DFT results

Q: What does r2SCAN+D3(BJ) give for downeyite (SeO₂) (+1.5% shear strain between [110] and [001])?
A: The softest optical mode frequency at q = 0 (negative if unstable) is 47.81 cm-1.

Task: estimate the rev-vdW-DF2 result for a 2D slab of TeS₂ (space group C2, no. 5) (4 layers).
Answer: energy of cleavage 0.4 J/m^2

Q: What does r2SCAN with spin–orbit coupling give for half-Heusler RuVSb (remark: The undoped crystal's own electrons and holes change the coefficient by 10 μV/K or more up to 10¹⁹ per cm³ at 600 K and up to 10²⁰ at 900 K, and the second set's often at heavier doping and lower temperature too. Those values, of which some even have their sign reversed, hang on the gap, and on giving electrons and holes the same relaxation time. HSE06 gives these bands a gap of 1.05 eV)?
A: The Seebeck coefficient S of the undoped material at 300 K is -142 uV/K, the Seebeck coefficient S of the undoped material at 600 K is -54 uV/K and the Seebeck coefficient S of the undoped material at 900 K is -28 uV/K.

Task: estimate the SevenNet-l3i5 (machine-learned potential) result for AlAu₂Ti (space group P4/mmm, no. 123) (remark: doubtful: it relaxed to a cell whose proportions differ from the given one's by over 8%; without LO-TO splitting).
Answer: highest Γ-point phonon frequency 230 cm-1

Task: estimate the r²SCAN result for the (011) face of Sc₅Sb₃ (space group Pnma, no. 62) (top layer Sb, then Sc).
Answer: WF 3.4 eV

Task: estimate the r²SCAN result for CuFe (space group P4/mmm, no. 123).
Answer: mass density 8.40 g/cm3, decomposition energy ΔE_d (compound minus competing phases) 130 meV/atom, cohesive energy E_c 4.15 eV/atom and electronic DOS g(E_F) 0.53 per eV per atom

Q: What does r²SCAN give for RuDy₂B₆ (space group Pbam, no. 55)?
A: The CIE 1976 lightness is 75, the redness (a*) is -1, the color parameter b* is 2 and the CIELAB chroma C* is 2.

Task: estimate the r2SCAN+U result for a substitutionally disordered alloy of CaCoₓMg₁₋ₓSi₂O₆ (x = 0.5) (space group C2/c, no. 15).
Answer: mass density 3.51 g/cm3 and excess volume relative to Vegard's law 0.0 %

Q: What does r²SCAN give for GaPtMn (space group P6̄m2, no. 187)?
A: The ħω_p is 6.01 eV, the r.m.s. Fermi speed is 7.56 ×10⁵ m/s, the ρλ is 11.4 ×10⁻¹⁶ Ω m², the plasma frequency along the direction where it is lowest is 5.10 eV, the max. plasma freq. is 6.42 eV and the best-axis ρλ is 10.7 ×10⁻¹⁶ Ω m².

Task: estimate the r²SCAN result for Ga₅Zn₄Ag (space group C2/m, no. 12).
Answer: Zn–Ga nearest-neighbor distance 2.62 Å, shortest Zn–Zn bond length 2.63 Å, shortest Ga–Ga bond length 2.68 Å and Ag–Zn nearest-neighbor distance 2.74 Å

Q: What does r2SCAN+rVV10 with HSE06 band edges give for a Se-site vacancy in In₂Te₂Se (space group Cc, no. 9) (in the growth that favours it most)?
A: The formation energy with the Fermi level at midgap is 0.61 eV.

Task: estimate the HSE06+D3 result for a 2D slab of AlSCl (space group P3m1, no. 156) (1 layer) (remark: doubtful).
Answer: surface electron affinity 4.0 eV

Task: estimate the r²SCAN result for CoTiP (space group P2₁/m, no. 11).
Answer: heat of formation -1.1 eV/atom

Q: What does r2SCAN with spin–orbit coupling give for ZrRaO₃ (space group Pm3̄m, no. 221)?
A: The CB spin-splitting coefficient α is 0.00 eV Å.

Task: estimate the r2SCAN+U result for WNiMg₂O₆ (space group P2₁/c, no. 14).
Answer: energy above hull (E_hull) 85 meV/atom and mass density 6.34 g/cm3

Task: estimate the r2SCAN+U result for a substitutionally disordered alloy of La₂NiPt₀.₂₅Ti₀.₇₅O₆ (space group P2₁/c, no. 14).
Answer: average Pt–O bond length 2.02 Å and average Ti–O bond length 1.96 Å